DFT results

Crystal  Space group  Case  Method  Largest host-atom relaxation distance [Å]
triclinic MgPd$_{4}$As$_{2}$  P1, no. 1  neutral Pd interstitial, 28-atom supercell  DFT-PBEsol  1.110
Pt3Cu2Al10  I4/mmm  neutral H interstitial, 30-atom cell  DFT-r2SCAN  0.085
monoclinic ordered Mg$_{0.5}$Zn$_{1.5}$SiO$_{4}$  C2, no. 5  neutral Li in an interstitial position, 28-atom supercell  DFT-r2SCAN  0.274
tetragonal GeS2  I-42d  neutral H interstitial, 30-atom cell  DFT-PBEsol  0.381